Simulation summary

tetragonal Cs2PuBr5Cl in I4mm / r2SCAN+rVV10 shifted to the HSE06 gap / calculated absorption edge offset above Eg: 0.12 eV / direct absorption edge (α = 10 μm⁻¹): 3.42 eV / α at 589 nm (direct transitions only): 0.00 per μm / ideal PCE at 0.5 μm absorber thickness (direct transitions only): 11.1 %
orthorhombic AgCd2InS4 in Pmn21 / r2SCAN+rVV10 / bulk modulus K: 62 GPa
triclinic ordered Hf0.25Zr0.75O2 in P1 / r²SCAN / calculated minimum direct band gap: 4.61 eV
RhPt2B in Pmmn, (100) surface, 5.6 Å film / r²SCAN / average nearest-neighbour interatomic distance: 2.011 Å / z_max − z_min of the slab's atomic positions: 4.223 Å / shortest nearest-neighbor distance: 1.911 Å
La2PdSn6 in Amm2 / r²SCAN / calculated band gap including spin-orbit coupling: 0.00 eV
tetragonal ScZr2Rh3 in P4/mmm / r²SCAN / E_f: -0.9 eV atom⁻¹
orthorhombic ordered CsSnCl2.5I0.5 in Amm2, under biaxial strain of +2% in the (001) plane / MACE-MPA-0 (machine-learned potential) / wavenumber of the lowest-lying optical phonon at the Brillouin zone centre (negative if imaginary): -107.6 cm⁻¹
tetragonal InGaSn in I4mm / r²SCAN / V/N: 24 Å³ per atom
triclinic TmSc3(BO3)4 in P-1 / r²SCAN / electron mass 17° off the [110] direction: 1.7 m₀ / electron mass 16° off the [1−11] direction: 2.0 m₀ / electron mass 17° off the [1−1−1] direction: 2.1 m₀
rhombohedral ordered Cd0.8Zn0.2O in R3m, Cu-on-Zn substitution (Cu(Zn)), sublattice concentration 1/4 / PBEsol / total magnetic moment per cell: 1.094 Bohr magnetons / largest on-site spin moment: 0.558 Bohr magnetons
Ru2Si on Si(001), with segregated Ag / r2SCAN with HSE06 band edges (remark: this method failed its lab check) / electron Schottky barrier: 0.60 eV / hole Schottky barrier: 0.52 eV
orthorhombic Mg2PN3 in Cmc21, Sc-on-Mg substitution (Sc(Mg)), under the most favorable growth conditions for the defect / r2SCAN with HSE06 band edges / formation energy at the VBM for charge state -2: 11.71 eV
tetragonal ordered TiTa0.5Nb2.5 in P42/mmc / PBEsol / density of states within about 0.4 eV of the Fermi energy: 1.544 states/eV per atom
Sr2Pd6P in C2/m / r²SCAN / average interband ε₂ between 800 and 2500 nm: 28
Dy2Sn2O7 in Fd-3m / r²SCAN / bulk modulus K: 190 GPa
Ge2S4F in C2 / r2SCAN+rVV10 / calculated minimum direct band gap: 2.80 eV
film of Pm-3m ScPt (110) on P63/mmc CrSb (10-10) / r2SCAN+rVV10 / work of separation W_sep: 2.13 J m⁻² / shortest nearest-neighbor distance across the interface: 2.65 Å / work function difference (film minus the substrate): -1.30 eV
tetragonal ordered Mg0.5Cd0.5SiP2 in I-4 / r²SCAN / maximum phonon wavenumber: 512 cm⁻¹ / maximum ωLO(Γ): 512 cm⁻¹ / average phonon frequency ⟨ω⟩: 281 cm⁻¹ / Debye temperature from the mean phonon frequency: 539 K / widest phononic band gap: 51 cm⁻¹ / zero-point vibrational energy (ZPVE): 52.2 meV/atom
cubic TiMn2Fe in F-43m / r²SCAN / small-sphere absorption in water over the 400–700 nm range: 12 μm²/μm³ / small-sphere absorption in water over the 700–1350 nm range: 2.7 μm²/μm³
NaPb2IO6 in P21/c, holes / r2SCAN + SOC / peak relaxation-time-normalized power factor at 300 K: 17 ×10¹⁰ W/(m K² s) / peak relaxation-time-normalized power factor at 600 K: 25 ×10¹⁰ W/(m K² s) / peak relaxation-time-normalized power factor at 900 K: 28 ×10¹⁰ W/(m K² s)
Al2ScSn in P4/mmm, on the lattice of Mg2ScSn / rSCAN (remark: doubtful) / mean Fermi velocity ⟨vF⟩: 6.013 10⁵ m/s
orthorhombic Cr3NiP2 in Pmc21 / r²SCAN / Drude plasma frequency: 1.49 eV / rms electron group velocity at EF: 1.45 ×10⁵ m/s / λ × ρ0: 34.6 ×10⁻¹⁶ Ω m² / smallest intraband plasma frequency: 1.33 eV / largest intraband plasma frequency: 1.68 eV / ρ × λ (best axis): 28.2 ×10⁻¹⁶ Ω m²
monoclinic Y3ZrTi2N6 in C2/m / PBEsol / density of states within about 0.4 eV of the Fermi energy: 0.306 states/eV per atom / Voigt–Reuss–Hill shear modulus: 155.3 GPa / Young's modulus E in the Hill approximation: 377.4 GPa / highest phonon frequency at q = 0 for the cell used in the calculation: 600.8 cm⁻¹ / excess enthalpy over a mechanical mixture of R-3m YTiN2 and R-3m YZrN2: 15.07 meV/atom / Hill-averaged Poisson ratio: 0.215
tetragonal ordered CaTe0.2Se0.8 in I4/m, absolute temperature 600 K / r2SCAN+rVV10 / lattice thermal conductivity: 3.9 W/(m K) / isotopically pure lattice thermal conductivity: 4.0 W/(m K) / κph with boundary scattering for 100 nm grains: 2.7 W/(m K) / lattice thermal diffusivity αL: 2.6 mm²/s / constant-volume heat capacity: 1.51 MJ/(m³ K) / mode-heat-capacity-weighted average anharmonic linewidth as a percentage of frequency: 2.8
triclinic YCuW2O8 in P-1, Zr-on-Y substitution (Zr(Y)), under the most favorable growth conditions for the defect / r2SCAN with HSE06 band edges (remark: further charges may be stable) / ΔHf (EF = E_VBM + Eg/2): 1.32 eV
triclinic V2Si2O7 in P-1 / Boltzmann equation in the hybrid HSE06 / proportion of lattice thermal conductivity due to interband phonon tunnelling at 300 K (Boltzmann transport, HSE06): 7.07 % / mean fractional phonon linewidth ⟨Γ/ω⟩ at T = 300 K from HSE06: 2.5 %
triclinic CuVF6 in P-1 / r2SCAN+U / total magnetic moment per atom: 0.0 μB per atom
tetragonal Tl9ThTe6 in I4/m / r2SCAN+rVV10 / Te 5s PDOS per atom integrated over occupied states: 1.7 / occupied Te 5s band center relative to the Fermi level: -11.64 eV / Te 5p PDOS per atom integrated over occupied states: 4.3 / occupied Te 5p band center relative to the Fermi level: -2.99 eV
monoclinic Mg3Rh2Ga4 in C2/m / r²SCAN / ⟨V_Bader⟩(Mg): 6.3 Å³ / ⟨V_Bader⟩(Rh): 25.4 Å³ / ⟨V_Bader⟩(Ga): 19.4 Å³
Sr4NiZn3 in Pmm2 / r²SCAN / bulk modulus K: 27 GPa
monoclinic RuP3O9 in P21/c / r²SCAN / elastic stiffness constant C46: 3.7 GPa
orthorhombic Hf2NiC in Cmcm / r²SCAN / calculated energy band gap: 0.0 eV